Simulation summary

According to HSE06 with r²SCAN's spin-orbit shift, 1L-antimony triiodide/1L-In2Se3-tet has a computed band gap Eg of the bottom layer of 1.50 eV and a computed band gap Eg of the top layer of 2.42 eV. At the HSE06 with r²SCAN's spin-orbit shift level, 1L-molybdenum disulfide/1L-HfSSe shows a computed band gap Eg of the bottom layer of 1.41 eV and a computed band gap Eg of the top layer of 2.07 eV. According to HSE06 with r²SCAN's spin-orbit shift, 1L-gallium(II) sulfide/1L-WTeSe has a computed band gap Eg of the bottom layer of 1.49 eV and a computed band gap Eg of the top layer of 3.30 eV. At the HSE06 with r²SCAN's spin-orbit shift level, 1L-GeBi₂Te₄/1L-platinum disulfide shows a computed band gap Eg of the bottom layer of 2.62 eV. According to HSE06 with r²SCAN's spin-orbit shift, ZrNCl on WSi2N4 has a computed band gap Eg of the bottom layer of 2.73 eV and a computed band gap Eg of the top layer of 2.88 eV.